First-principles data

Formula; Space group; Functional; Result
Sc3Rh4Al; P4/mmm; r2SCAN; "volume of the unit cell 125.2 Å³; number of atoms in the cell 8"
Ti6IrCu; Pm-3; PBEsol; unit cell volume (8 atoms) 120.6 Å³
chalcopyrite CuInSe2; I-42d; MACE-MPA-0 (machine-learned potential); unit cell volume (16 atoms) 406.9 Å³
WCu4Al3; P4/mmm; r²SCAN+SOC; "cell volume V 104.1 Å³; number of formula units Z 1; volume per atom 13.01 Å³"
Rb6OPo2; P-3m1; MS-B86bl; "volume of the unit cell 384.7 Å³; number of atoms in the cell 9"
L12 ZrRh3; -; PBE; "conventional cell volume 61.88 Å³; number of formula units Z 1"
Nb2Si; P63/mmc; vdW-DF3-opt2; "unit cell volume 97.14 Å³; number of atoms in the cell 6; volume per atom 16.19 Å³"
U5As2S3; R-3m; r2SCAN; "conventional cell volume (hexagonal axes) 697.5 Å³; number of atoms in the cell 30"
W2Ni3Si Laves phase; -; r2SCAN; "cell volume V 144.2 Å³; number of atoms in the cell 12; volume per atom 12.02 Å³"
Cu2Au4Al3; Imm2; r2SCAN; "unit cell volume 271.8 Å³; number of formula units Z 2; volume per atom 15.10 Å³"
Mg5Se2Te3; R3m; HISS; "volume of the conventional unit cell (hexagonal axes) 914.0 Å³; number of atoms in the cell 30; volume per atom 30.47 Å³"
Hg2SSe; P1; Stillinger-Weber (force field); unit cell volume (8 atoms) 212.6 Å³
C8H8OS2; P-1; r²SCAN+D3(BJ); cell volume (Z = 2) 387.3 Å³
NaScTe2; R-3m; r2SCAN; "cell volume V (hexagonal axes) 347.6 Å³; number of formula units Z 3; volume per atom 28.97 Å³"
Zr2Se2S; C2/m; r2SCAN; unit cell volume (Z = 4) 445.0 Å³
Mn4Fe3Al; P4mm; r2SCAN; volume of the conventional unit cell (8 atoms) 104.6 Å³